melt-quenched amorphous O₆₆.₆₇Zr₃₃.₃₃, Ir incorporated on the Zr site, arithmetic mean over sites by DFT-r2SCAN (remark: the same calculation in HSE06 failed its lab check; a learned potential made the glass) → charge-state transition level (+1/0) referenced to the VBM 1.25 eV, charge-state transition level (0/−1) referenced to the VBM 1.79 eV, charge-state transition level (−1/−2) referenced to the VBM 2.74 eV, charge-state transition level (−2/−3) referenced to the VBM 2.68 eV, charge-state transition level (+1/−1) referenced to the VBM 1.52 eV, charge-state transition level (−1/−3) referenced to the VBM 2.71 eV